Computed values

When CsCl-type RuSi (Pm-3m) is calculated with r²SCAN, the ħΩ_p is 5.7 eV, the root-mean-square Fermi velocity is 1.18 ×10⁶ m/s, the logarithmic moment ωln of the Eliashberg function is 19 meV, the Allen–Dynes root-mean-square phonon frequency ω2 is 26 meV, the Eliashberg function moment 2∫ω α²F(ω) dω is 100 meV² and the median phonon energy weighted by α²F(ω)/ω is 17 meV.
We ran r²SCAN on tetragonal NiIrZn₂ intermetallic (P4/mmm) and found that its plasma frequency along the a axis is 5.8 eV and its c-axis plasma frequency is 5.1 eV.
We ran r²SCAN on ZrNiAl-type SnPdLa and found that its plasma frequency along the a axis is 1.7 eV and its c-axis plasma frequency is 2.8 eV.
We ran r²SCAN on Heusler SnNi₂Sc and found that its ħΩ_p is 3.9 eV, its root-mean-square Fermi velocity is 0.41 ×10⁶ m/s, its logarithmic moment ωln of the Eliashberg function is 12 meV, its Allen–Dynes root-mean-square phonon frequency ω2 is 14 meV, its Eliashberg function moment 2∫ω α²F(ω) dω is 91 meV² and its median phonon energy weighted by α²F(ω)/ω is 11 meV.
We ran r²SCAN on hexagonal calcium nickel silver boride (CaNi₃AgB) (P6/mmm) and found that its ħΩ_p is 3.8 eV, its root-mean-square Fermi velocity is 0.51 ×10⁶ m/s, its Fermi-level density of states g(EF) summed over spin is 0.29 per eV per atom, its λ is 0.16, its transport electron-phonon coupling constant is 0.16 and its median phonon energy weighted by α_tr²F(ω)/ω is 21 meV.
When Hf3C2N (P-3m1) is calculated with PBEsol+SOC, the plasma frequency along the a axis is 5.9 eV and the c-axis plasma frequency is 4.4 eV.
We ran r²SCAN on cubic TaV₄W intermetallic (F4̄3m) and found that its ħΩ_p is 3.4 eV, its root-mean-square Fermi velocity is 0.55 ×10⁶ m/s, its Fermi-level density of states g(EF) summed over spin is 0.21 per eV per atom, its λ is 0.11, its transport electron-phonon coupling constant is 0.13 and its median phonon energy weighted by α_tr²F(ω)/ω is 32 meV.
We ran r²SCAN on orthorhombic zirconium copper germanide (ZrCuGe) (Pnma) and found that its plasma frequency along the a axis is 3.8 eV, its ħω_p,b is 2.7 eV and its c-axis plasma frequency is 2.9 eV.
We ran r²SCAN on hexagonal hafnium copper germanide (Hf₃Cu₄Ge₂) (P6̄2m) and found that its ħΩ_p is 2.4 eV, its root-mean-square Fermi velocity is 0.31 ×10⁶ m/s, its logarithmic moment ωln of the Eliashberg function is 14 meV, its Allen–Dynes root-mean-square phonon frequency ω2 is 17 meV, its Eliashberg function moment 2∫ω α²F(ω) dω is 100 meV² and its median phonon energy weighted by α²F(ω)/ω is 16 meV.
We ran r²SCAN on Hf (P63/mmc) and found that its plasma frequency along the a axis is 4.4 eV and its c-axis plasma frequency is 4.4 eV.
When tetragonal lanthanum zinc aluminum silicide (LaZnAl₂Si) (I4mm) is calculated with r²SCAN, the plasma frequency along the a axis is 4.7 eV and the c-axis plasma frequency is 5.5 eV.
We ran r²SCAN on hexagonal LiCaSn intermetallic (P6̄m2) and found that its plasma frequency along the a axis is 2.6 eV and its c-axis plasma frequency is 2.4 eV.
We ran PBEsol+SOC on HfZr3C4 (Pm-3m) and found that its ħΩ_p is 3.1 eV, its root-mean-square Fermi velocity is 0.60 ×10⁶ m/s, its logarithmic moment ωln of the Eliashberg function is 42 meV, its Allen–Dynes root-mean-square phonon frequency ω2 is 52 meV, its Eliashberg function moment 2∫ω α²F(ω) dω is 440 meV² and its median phonon energy weighted by α²F(ω)/ω is 57 meV.
When orthorhombic YMgRh intermetallic (Pnma) is calculated with r²SCAN, the plasma frequency along the a axis is 3.8 eV, the ħω_p,b is 4.2 eV and the c-axis plasma frequency is 3.5 eV.
We ran r²SCAN on hexagonal SmRhSn intermetallic (P6̄2m) and found that its plasma frequency along the a axis is 2.8 eV and its c-axis plasma frequency is 4.1 eV.
We ran r²SCAN on Sr3Ca2Al9 (R-3m) and found that its ħΩ_p is 3.2 eV, its root-mean-square Fermi velocity is 0.52 ×10⁶ m/s, its Fermi-level density of states g(EF) summed over spin is 0.36 per eV per atom, its λ is 0.31, its transport electron-phonon coupling constant is 0.33 and its median phonon energy weighted by α_tr²F(ω)/ω is 23 meV.